DFT results

HSEsol predicts that SrHg3Ga in I4mm has a cell volume of 244.6 Å³, a number of formula units Z of 2 and a volume per atom of 24.46 Å³. PET-OMAD-S (machine-learned potential) gives CuGaTeSe in Cc a cell volume V of 385.0 Å³ and a number of formula units Z of 4. DFT-r2SCAN predicts that Cs4OsO6 in R-3c has a unit cell volume (hexagonal axes) of 1482 Å³ and a number of atoms in the cell of 66. MACE-MPA-0 (machine-learned potential) predicts that Cs2LiVS4 in Fddd has a cell volume V (64 atoms) of 2111 Å³. PET-MAD-S 1.6 (machine-learned potential) predicts that In4As3N in P-43m has a unit cell volume (Z = 1) of 196.6 Å³ and a volume per atom of 24.58 Å³. DFT (LDA) gives LaMo2Si2C in P4/mmm a cell volume of 94.83 Å³ and a number of formula units Z of 1. DFT-r2SCAN gives MgLi2SiS4 in C2 a unit cell volume of 323.0 Å³ and a number of atoms in the cell of 16. DFT-PBEsol predicts that K2ZnZrO4 in F-43m has a volume of the unit cell (32 atoms) of 702.7 Å³. DFT-r2SCAN predicts that CaCdS2 in P3m1 has a unit cell volume of 98.72 Å³ and a number of atoms in the cell of 4. DFT-PBEsol gives Cu2InScO4 in P-3m1 a unit-cell volume (Z = 1) of 105.1 Å³. SOGGA gives BaYSb in P4/nmm a volume of the unit cell (Z = 2) of 204.9 Å³. DFT-r2SCAN predicts that TiTa2W5Hg in Cmcm has a unit-cell volume of 616.7 Å³ and a number of formula units Z of 4. r2SCAN+D3 gives scheelite-type barium molybdate in I41/a a unit-cell volume of 397.2 Å³, a number of formula units Z of 4 and a volume per atom of 16.55 Å³. DFT-r2SCAN gives Pb2UP2O10 in C2/m a unit cell volume of 482.5 Å³, a number of atoms in the cell of 30 and a volume per atom of 16.08 Å³. DFT-PBE predicts that AlGa2P3 in Imm2 has a unit cell volume of 251.6 Å³, a number of formula units Z of 2 and a volume per atom of 20.97 Å³. DFT-PBEsol gives CsMgRhCl6 in P312 a unit cell volume of 263.2 Å³, a number of atoms in the cell of 9 and a volume per atom of 29.25 Å³. DFT-r2SCAN predicts that LuRh2Ge2 in I4/mmm has a unit-cell volume of 169.9 Å³, a number of atoms in the cell of 10 and a volume per atom of 16.99 Å³. DFT-r2SCAN predicts that LuCoP in Pnma has a cell volume V (Z = 4) of 178.6 Å³. DFT-r2SCAN predicts that iron(II) niobate in C2/m has a volume of the conventional unit cell (Z = 2) of 222.3 Å³. DFT-r2SCAN gives Sc6As5Se in C2/m a unit cell volume of 491.5 Å³ and a number of formula units Z of 2. r2SCAN+SOC gives YGe3 in Cmcm a cell volume V of 330.8 Å³, a number of formula units Z of 4 and a volume per atom of 20.67 Å³. r2SCAN+U predicts that Mn2Fe3Sb(PO4)6 in R3 has a conventional cell volume (hexagonal axes) of 1347 Å³ and a number of atoms in the cell of 108. rev-vdW-DF2 predicts that SnW2O8 in P-3m1 has a cell volume V (Z = 1) of 175.5 Å³. DFT (LDA) predicts that Ta2WMo in Fm-3m has a cell volume V of 258.2 Å³ and a number of formula units Z of 4. HSEsol predicts that YAu2Ge2 in I4/mmm has a unit-cell volume of 191.4 Å³ and a number of formula units Z of 2. DFT (LDA) gives ZrTiNiSi3 in Amm2 a unit cell volume of 174.2 Å³ and a number of atoms in the cell of 12. DFT-PBE predicts that thorium oxysulfide in P4/nmm has a unit-cell volume of 107.4 Å³ and a number of formula units Z of 2. DFT-r2SCAN predicts that YHf4N5 in I4/m has a conventional cell volume (Z = 2) of 241.4 Å³. DFT-HSE06 predicts that Mg4S2SeTe in Amm2 has a conventional cell volume (16 atoms) of 417.6 Å³ and a volume per atom of 26.10 Å³. DFT-HSE06 gives perovskite SrNbNO2 a volume of the conventional unit cell (20 atoms) of 257.2 Å³ and a volume per atom of 12.86 Å³. DFT-PBE predicts that Ge3C in P3m1 has a unit cell volume of 143.2 Å³ and a number of formula units Z of 2. DFT-r2SCAN predicts that AgF in P63/mmc has a conventional cell volume of 56.68 Å³ and a number of formula units Z of 2.